r2SCAN+rVV10 gives ZrAg<sub>3</sub>KS<sub>4</sub> (P-43m) an energy above hull of 75 meV/atom, a cohesive energy of 4.07 eV/atom and a density of 4.01 g/cm³.
PET-MAD-S 1.6 (machine-learned potential) predicts that In2Al4N3As3 (P3m1) (on the lattice of Ga2Al4N3As3) has a lowest optical phonon at the zone centre (negative if imaginary) of 20.93 cm⁻¹.
r2SCAN gives Gd<sub>5</sub>O<sub>10</sub>Se<sub>2</sub>Cl<sub>3</sub> (C2/m) an electron density of states mass of 6.0 m_e, an effective density of conduction states at 300 K of 3.7e+20 per cm³, a distance to the next conduction band of its spin of 0.01 eV, a hole mass of 2.2 m_e, a hole density of states mass of 5.1 m_e and an effective density of valence states at 300 K of 2.9e+20 per cm³.
r2SCAN gives ordered LaNi<sub>2</sub>Sb<sub>0.5</sub>As<sub>1.5</sub> (P-4m2) a band centre from the Fermi level (filled shells, As 4p) of -4.01 eV.
r2SCAN+rVV10 predicts that H<sub>4</sub>N<sub>2</sub>SO<sub>2</sub> (Fdd2) has a bulk over shear modulus of 1.78, a longitudinal sound speed of 4.47 km/s, a transverse sound speed of 2.53 km/s, a mean sound speed of 2.81 km/s, a Debye temperature of 401 K and a minimum lattice thermal conductivity of 1.2 W/(m K).
r2SCAN gives Sr7Ge3N2 (Cmmm) a mean Bader basin volume (Sr) of 20.9 Å³, a mean Bader basin volume (Ge) of 46.4 Å³ and a mean Bader basin volume (N) of 20.2 Å³.
r2SCAN+D3(BJ) gives Hf3ZrSe6Te2 (P2/m) a lattice constant a of 6.597 Å, a lattice constant b of 3.795 Å, a lattice constant c of 12.87 Å, a density of 6.986 g/cm³, a mean distance to the nearest neighbour of 2.708 Å and a β of the conventional cell of 90.02 °.
r2SCAN with HSE06 band edges gives a vacancy on the O sublattice in InGeO<sub>3</sub> (P-31m) a unpaired electrons (charge +2) of 0.00, a unpaired electrons (charge +1) of 1 and a unpaired electrons (charge 0) of 0.00.